{"compound": "Ca3InNSb2", "space_group": "#71", "method": "mBEEF", "DOS within ~0.4 eV of E_F [states/eV per atom]": 0.143}
{"compound": "TiTa2NbS8", "space_group": "P2/m", "method": "rVV10", "DOS within ~0.4 eV of E_F [states/eV per atom]": 0.515, "arithmetic mean of the Voigt and Reuss shear moduli [GPa]": 30.57, "VRH-averaged elastic modulus E [GPa]": 75.41, "Poisson's ratio (Hill)": 0.233}
{"compound": "CoFe2Mn3", "space_group": "#10", "system": "P = 12 GPa", "method": "BLYP", "DOS within ~0.4 eV of E_F [states/eV per atom]": 1.249, "maximum site-projected spin moment [μ_B]": 1.014}
{"compound": "AlAu2Zn2", "space_group": "#13", "method": "HSE06 hybrid DFT", "DOS within ~0.4 eV of E_F [states/eV per atom]": 0.244}
{"compound": "ScInMnSe3", "space_group": "Cmcm", "system": "Tl substituting for In, 1 in 6", "method": "r2SCAN meta-GGA", "remark": "not the ground state", "DOS within ~0.4 eV of E_F [states/eV per atom]": 0.045, "spin polarization near the Fermi level [%]": -46.39, "net spin magnetic moment per cell [μ_B]": 30, "maximum site-projected spin moment [μ_B]": 4.284}
{"compound": "Mn5Si3-type Si3Y5", "system": "Sb dopant on a Si site (Sb_{Si}), site fraction 1/12", "method": "HSE06 hybrid DFT", "DOS within ~0.4 eV of E_F [states/eV per atom]": 0.449}
{"compound": "Pd11Zr9", "space_group": "#87", "method": "DFT (PBEsol)", "DOS within ~0.4 eV of E_F [states/eV per atom]": 0.864}
{"compound": "In7Ni3", "space_group": "#229", "system": "neutral missing In atom (v_{In}) (7-fold site), 40-atom simulation cell", "method": "BEEF-vdW", "DOS within ~0.4 eV of E_F [states/eV per atom]": 0.374}
{"compound": "BaSrCaFeO6", "space_group": "I-4m2", "method": "DFT (PBEsol)", "DOS within ~0.4 eV of E_F [states/eV per atom]": 0.490, "spin polarization near the Fermi level [%]": -41.55, "maximum site-projected spin moment [μ_B]": 2.205}
{"compound": "BiO2Y2", "space_group": "#139", "system": "S dopant on an O site (S_{O}), site fraction 1/10", "method": "r2SCAN meta-GGA", "DOS within ~0.4 eV of E_F [states/eV per atom]": 0.131}
{"compound": "BaCo2Si2", "space_group": "#139", "system": "Ga dopant on a Si site (Ga_{Si}), site fraction 1/10", "method": "r2SCAN meta-GGA", "DOS within ~0.4 eV of E_F [states/eV per atom]": 0.418}
{"compound": "TiV3Co8", "space_group": "P-4m2", "method": "r2SCAN meta-GGA", "DOS within ~0.4 eV of E_F [states/eV per atom]": 1.140, "spin polarization near the Fermi level [%]": -13.01, "maximum site-projected spin moment [μ_B]": 1.582}
{"compound": "Al4CoIr2", "space_group": "#166", "method": "r2SCAN meta-GGA", "DOS within ~0.4 eV of E_F [states/eV per atom]": 0.501}
{"compound": "As2B7InP6", "space_group": "#156", "system": "-1.6% equibiaxial strain in (0001)", "method": "rev-vdW-DF2", "DOS within ~0.4 eV of E_F [states/eV per atom]": 0.108, "energy relative to the unstrained structure [meV per atom]": 7.996, "average of the two in-plane principal stresses (tension taken as positive) [GPa]": -5.909}
{"compound": "Ca2Ga4SiZn3", "space_group": "#21", "system": "Sn dopant on a Ga site (Sn_{Ga}) (site 3 of 3), site fraction 1/12", "method": "AM05", "DOS within ~0.4 eV of E_F [states/eV per atom]": 0.271}
{"compound": "Fe5Pd4Pt", "space_group": "#123", "system": "Li dopant on a Pd site (Li_{Pd}) (site 1 of 2), x_Li = 25%", "method": "HSEsol", "DOS within ~0.4 eV of E_F [states/eV per atom]": 0.455, "spin polarization near the Fermi level [%]": -52.80, "net spin magnetic moment per cell [μ_B]": 17.45, "maximum site-projected spin moment [μ_B]": 3.464}
{"compound": "Pb5Ge4Si7", "space_group": "Pm", "system": "on the lattice of Sn5Ge4Si7", "method": "DFT (PBEsol)", "DOS within ~0.4 eV of E_F [states/eV per atom]": 0.292}
{"compound": "MoNb3Ta2W6", "space_group": "#71", "system": "P = 3 GPa", "method": "HISS", "DOS within ~0.4 eV of E_F [states/eV per atom]": 0.531}
{"compound": "ZrMo3Se2Te6", "space_group": "P3m1", "system": "on the lattice of TiMo3Se2Te6", "method": "HSE06 hybrid DFT", "DOS within ~0.4 eV of E_F [states/eV per atom]": 0.178}
{"compound": "AlB2", "space_group": "P6/mmm", "system": "Cu substituting for Al, 1 in 18", "method": "DFT-LDA", "DOS within ~0.4 eV of E_F [states/eV per atom]": 0.113}
{"compound": "Mg3Rh4W", "space_group": "#139", "method": "r2SCAN meta-GGA", "DOS within ~0.4 eV of E_F [states/eV per atom]": 0.365}
{"compound": "MgSc2Al9", "space_group": "P4/mmm", "system": "neutral Al-on-Sc antisite, 48-atom cell", "method": "BEEF-vdW", "DOS within ~0.4 eV of E_F [states/eV per atom]": 0.382}
{"compound": "AlRu6Ti5", "space_group": "#71", "method": "optB88-vdW", "DOS within ~0.4 eV of E_F [states/eV per atom]": 0.330}
{"compound": "Ta5Nb2MoC8", "space_group": "C2/m", "system": "Zr substituting for Nb, 1 in 4", "method": "HSE06 hybrid DFT", "DOS within ~0.4 eV of E_F [states/eV per atom]": 0.272}